Simulation summary

Q: What does DFT-r2SCAN give for Cd4MgBeSe5Te in No. 8?
A: The unit-cell volume (24 atoms) is 656.3 Å³ and the volume per atom is 27.34 Å³.